Ba2MgGa3 (Cm) by r2SCAN => interband ε2 averaged over 800–2500 nm 21
Ti5NbSb2 (P-4m2) by r2SCAN => interband ε2 averaged over 800–2500 nm 44
LaHfNbN3 (P21/m) by r2SCAN => interband ε2 averaged over 800–2500 nm 15
PtCu3Zn (C2/m) by r2SCAN => interband ε2 averaged over 800–2500 nm 32
MgRhSi2 (Cmcm) by r2SCAN => interband ε2 averaged over 800–2500 nm 17
ordered NiSb0.5As1.5 (Pm) by r2SCAN => interband ε2 averaged over 800–2500 nm 25
ordered W0.5Mo0.5 (Cmme) by r2SCAN => interband ε2 averaged over 800–2500 nm 20
Rh2Pt2Zn (C2/m) by r2SCAN => interband ε2 averaged over 800–2500 nm 79